Simulation summary

Formula & Space group & Functional & ρλ along the worst axis [×10⁻¹⁶ Ω m²] \\
\hline
Sr$_2$Pd$_6$AlAs & No. 166 & r2SCAN & 381 \\